{"compound": "Mo2RuNi", "space_group": "P4/mmm, #123", "method": "OFR2", "density of states within about 0.2 eV of the Fermi energy [states/eV per atom]": 0.627, "average electron speed at the Fermi level [10⁵ m/s]": 5.132}
{"compound": "AuCu2AsSe4", "space_group": "P-42m, #111", "method": "HSE12s", "density of states within about 0.2 eV of the Fermi energy [states/eV per atom]": 0.484}
{"compound": "AuAsS", "space_group": "Cm, #8", "method": "TM", "remark": "doubtful", "density of states within about 0.2 eV of the Fermi energy [states/eV per atom]": 0.411}
{"compound": "BaSrPt", "space_group": "I4mm", "method": "DFT-HSE06", "density of states within about 0.2 eV of the Fermi energy [states/eV per atom]": 0.451, "Voigt–Reuss–Hill shear modulus [GPa]": 10.77, "aggregate Young's modulus Y (VRH) [GPa]": 28.04, "elastic stiffness constant C11 [GPa]": 62.20, "elastic stiffness constant C12 [GPa]": 8.32, "elastic stiffness constant C13 [GPa]": 9.83}
{"compound": "PdIn", "space_group": "Pm-3m, #221", "system": "+3.6% biaxial strain parallel to (110), zero out-of-plane strain", "method": "DFT-HSE06", "density of states within about 0.2 eV of the Fermi energy [states/eV per atom]": 0.278, "average electron speed at the Fermi level [10⁵ m/s]": 13.17}
{"compound": "Ti5Cr", "space_group": "Cmmm, #65", "method": "DFT-PBEsol", "density of states within about 0.2 eV of the Fermi energy [states/eV per atom]": 1.294}
{"compound": "Lu2Fe2O3Se2", "space_group": "I4/mmm, #139", "system": "lattice parameters set to Pr2Fe2O3Se2 values", "method": "DFT-PBEsol", "remark": "doubtful", "density of states within about 0.2 eV of the Fermi energy [states/eV per atom]": 0.526}
{"compound": "Ru3Ni", "space_group": "P4/mmm", "method": "DFT-r2SCAN", "density of states within about 0.2 eV of the Fermi energy [states/eV per atom]": 1.315, "average electron speed at the Fermi level [10⁵ m/s]": 3.975}
{"compound": "ZrTaNiSi3", "space_group": "Amm2, #38", "method": "r2SCAN-L", "density of states within about 0.2 eV of the Fermi energy [states/eV per atom]": 0.532}
{"compound": "TaPd2", "space_group": "I4/mmm, #139", "system": "(001) surface, 12.5 Å thin film", "method": "DFT-PBEsol", "density of states within about 0.2 eV of the Fermi energy [states/eV per atom]": 0.696}
{"compound": "PdNiIn3", "space_group": "P-3m1, #164", "method": "DFT (LDA)", "density of states within about 0.2 eV of the Fermi energy [states/eV per atom]": 0.326}
{"compound": "Ti4PdAg3", "space_group": "P4/mmm, #123", "method": "HSE12s", "density of states within about 0.2 eV of the Fermi energy [states/eV per atom]": 1.033}
{"compound": "Nb4Mo3Ni2", "space_group": "P-3m1, #164", "method": "DFT-r2SCAN", "density of states within about 0.2 eV of the Fermi energy [states/eV per atom]": 1.057}
{"compound": "CaGeN", "space_group": "P4/nmm, #129", "system": "uniaxially strained by +2% along [001]", "method": "DFT-HSE06", "density of states within about 0.2 eV of the Fermi energy [states/eV per atom]": 0.146, "strain-induced change in total energy [meV atom⁻¹]": 4.916, "uniaxial stress (tension positive) [GPa]": 4.834}
{"compound": "TiCo3Al2", "space_group": "Cmmm, #65", "system": "(010) surface, 18.3 Å thin film", "method": "DFT-r2SCAN", "density of states within about 0.2 eV of the Fermi energy [states/eV per atom]": 0.442, "spin polarization around the Fermi energy [%]": 22.88, "maximum local spin moment [Bohr magnetons]": 0.798}
{"compound": "NbTaS3Te", "space_group": "P3m1", "system": "on the lattice of NbVS3Te", "method": "DFT (LDA)", "density of states within about 0.2 eV of the Fermi energy [states/eV per atom]": 0.982}
{"compound": "FeGeN2", "space_group": "P63/mmc, #194", "method": "DFT (LDA)", "density of states within about 0.2 eV of the Fermi energy [states/eV per atom]": 0.541, "spin polarization around the Fermi energy [%]": -12.66, "maximum local spin moment [Bohr magnetons]": 1.361}
{"compound": "Hf2NbGa", "space_group": "Cmcm", "system": "on the lattice of Hf2NbAl", "method": "DFT-HSE06", "density of states within about 0.2 eV of the Fermi energy [states/eV per atom]": 0.623}
{"compound": "In3Al2Bi2", "space_group": "C2/m, #12", "system": "lattice parameters set to In3Ga2Bi2 values", "method": "DFT-PBEsol", "density of states within about 0.2 eV of the Fermi energy [states/eV per atom]": 0.414}
{"compound": "Mn4Al3", "space_group": "I4/mmm", "method": "HLE17", "density of states within about 0.2 eV of the Fermi energy [states/eV per atom]": 0.890}
{"compound": "Ti6ZnSn", "space_group": "Pm-3, #200", "system": "lattice parameters set to Ti6ZnGa values", "method": "HSEsol", "density of states within about 0.2 eV of the Fermi energy [states/eV per atom]": 0.698}
{"compound": "Si2GeSn", "space_group": "R3m", "system": "+2.4% biaxial strain in the (0001) plane, other dimensions held", "method": "DFT-PBEsol", "density of states within about 0.2 eV of the Fermi energy [states/eV per atom]": 0.050, "strain-induced change in total energy [meV atom⁻¹]": 12.76, "⟨σ_∥⟩ (tension positive) [GPa]": 3.541}
{"compound": "Ti6Ir5", "space_group": "Cmmm, #65", "system": "(010) surface, 19.0 Å thin film", "method": "DFT-HSE06", "density of states within about 0.2 eV of the Fermi energy [states/eV per atom]": 0.495}
{"compound": "ScIrCoGe", "space_group": "F-43m, #216", "system": "at a pressure of 15 GPa", "method": "LAK", "density of states within about 0.2 eV of the Fermi energy [states/eV per atom]": 0.264, "average electron speed at the Fermi level [10⁵ m/s]": 5.481, "spin polarization around the Fermi energy [%]": 87.76, "maximum local spin moment [Bohr magnetons]": 1.323}
{"compound": "NbMo", "space_group": "Pm-3m, #221", "method": "DFT-PBEsol", "density of states within about 0.2 eV of the Fermi energy [states/eV per atom]": 0.562, "average electron speed at the Fermi level [10⁵ m/s]": 8.703, "structural energy difference relative to the Imm2 form [meV atom⁻¹]": -27.53}
{"compound": "Ru7Co", "space_group": "Fm-3m, #225", "system": "biaxial ε_∥ = +1.6%, (001) plane", "method": "optB88-vdW", "density of states within about 0.2 eV of the Fermi energy [states/eV per atom]": 1.099}
{"compound": "SrRu2SiP", "space_group": "I4mm, #107", "method": "PBEsol+SOC", "density of states within about 0.2 eV of the Fermi energy [states/eV per atom]": 0.450}
{"compound": "Hf3TiN4", "space_group": "Pmm2", "method": "OFR2", "density of states within about 0.2 eV of the Fermi energy [states/eV per atom]": 0.297}
{"compound": "Ni4Zn3Al", "space_group": "I4/mmm", "system": "at 2.5 GPa", "method": "HSE03", "density of states within about 0.2 eV of the Fermi energy [states/eV per atom]": 0.296}
{"compound": "Ca3Pd2As4", "space_group": "C2/m", "system": "(001) surface, 16.1 Å film", "method": "HSE12s+SOC", "density of states within about 0.2 eV of the Fermi energy [states/eV per atom]": 0.447}
{"compound": "IrCo3Ni2", "space_group": "P3m1, #156", "method": "DFT-r2SCAN", "density of states within about 0.2 eV of the Fermi energy [states/eV per atom]": 0.838, "spin polarization around the Fermi energy [%]": -56.07, "maximum local spin moment [Bohr magnetons]": 2.002}
{"compound": "TiMo3", "space_group": "Immm, #71", "method": "DFT-HSE06", "density of states within about 0.2 eV of the Fermi energy [states/eV per atom]": 0.567}